We ran a thermal average over PBEsol's bands (fitted to HSE06's) on orthorhombic barium silicide and found that its electron conductivity mass m*<sub>c</sub> from the HSE06 band structure is 0.639 mₑ.